Simulation summary

Compound, Space group, Theory, TC (energy-mapping method) [K]
chromium oxide trifluoride (CrOF3), P41, "r2SCAN+U fit to orders, Monte Carlo", 16